Computed values

PBEsol+DMFT run on Mo5Al2 [R-3m], on the lattice of Fe5Al2 finished: Sommerfeld coefficient = 7.595 mJ/(mol K²)
PBEsol+DMFT run on NbRh3 [Pm-3m], -1.5% biaxial strain in the (110) plane finished: Sommerfeld coefficient = 5.624 mJ/(mol K²)
PBEsol+DMFT run on hafnium vanadium nitride Hf₂V₃N₅ [P6̄m2], keeping the Nb₂V₃N₅ lattice finished: Sommerfeld coefficient = 11.17 mJ/(mol K²)
PBEsol+DMFT run on zirconium tungsten cobalt silicide ZrWCoSi₂ [I4̄m2] finished: Sommerfeld coefficient = 23.740 mJ/(mol K²)